Simulation summary

With DFT-r2SCAN, we obtain for Sc$_{2}$Co$_{5}$GaSi$_{2}$ [P4/mbm] a NN Co–Si separation of 2.23 Å, a NN Co–Ga separation of 2.55 Å and a NN Sc–Si separation of 2.62 Å.